First-principles data

Si$_{0.7}$B$_{0.23}$Ca$_{0.07}$O$_{1.343}$N$_{0.315}$ glass
functional: r²SCAN+rVV10
remark: a learned potential made the glass; the cells have voids
longitudinal wave velocity: 6.27 km/s
transverse sound speed c$_T$: 3.60 km/s